Simulation summary

Task: estimate the DFT-r2SCAN result for Ti2CN (Cmmm).
Answer: unit cell volume (8 atoms) 78.55 Å³

Task: estimate the MACE-MPA-0 (machine-learned potential) result for MgTi₂Pt₂ intermetallic (P4/mbm, tetragonal).
Answer: cell volume V (Z = 2) 171.9 Å³ and volume per atom 17.19 Å³

Q: What does DFT-r2SCAN give for alpha-cobaltous iodide (P3̄m1, trigonal)?
A: The unit-cell volume is 97.68 Å³ and the number of atoms in the cell is 3.

Q: What does r2SCAN+rVV10 give for MoV intermetallic (Pm3̄m, cubic)?
A: The volume of the conventional unit cell is 28.36 Å³ and the number of atoms in the cell is 2.

Q: What does PBEsol+D3 give for Na₄AuHCl₂ (P2/m, monoclinic)?
A: The cell volume (8 atoms) is 168.6 Å³ and the volume per atom is 21.07 Å³.

Task: estimate the GFN1-xTB (tight binding) result for ordered InAs₀.₇₅P₀.₂₅ (P4̄3m, cubic).
Answer: conventional cell volume (8 atoms) 221.4 Å³

Task: estimate the DFT-PBEsol result for RbK2H2F (I4/mmm).
Answer: unit cell volume (12 atoms) 260.5 Å³

Q: What does DFT-r2SCAN give for Ta₅Mo₂ intermetallic (C2/m, monoclinic)?
A: The volume of the conventional unit cell is 241.8 Å³ and the number of atoms in the cell is 14.

Q: What does DFT-PBEsol give for hafnium(IV) oxide (Pmn2₁, orthorhombic)?
A: The unit cell volume is 66.47 Å³ and the number of formula units Z is 2.

Q: What does DFT-PBEsol give for BaS3 (Aea2)?
A: The unit cell volume (Z = 4) is 435.6 Å³ and the volume per atom is 27.22 Å³.

Q: What does r2SCAN+rVV10 give for In2GaN3 (Cmc21)?
A: The unit cell volume is 333.8 Å³, the number of atoms in the cell is 24 and the volume per atom is 13.91 Å³.

Task: estimate the DFT-HSE06 result for AlThNbO6 (Cm).
Answer: cell volume V 231.7 Å³, number of formula units Z 2 and volume per atom 12.87 Å³

Task: estimate the DFT-PBE result for GaAl₃PSbAs₂ (Amm2, orthorhombic).
Answer: volume of the unit cell 389.6 Å³ and number of formula units Z 2

Q: What does optPBE-vdW give for MgBeGe₂P₄ (I4̄, tetragonal)?
A: The unit cell volume is 324.6 Å³, the number of atoms in the cell is 16 and the volume per atom is 20.29 Å³.

Q: What does r2SCAN+rVV10 give for the zirconium niobium germanide Zr₃Nb₂Ge₃ (P6₃/mcm, hexagonal)?
A: The conventional cell volume is 295.2 Å³, the number of formula units Z is 2 and the volume per atom is 18.45 Å³.

Q: What does DFT-r2SCAN give for La2Rh3Cu (R-3m)?
A: The unit cell volume (hexagonal axes) is 330.3 Å³ and the number of formula units Z is 3.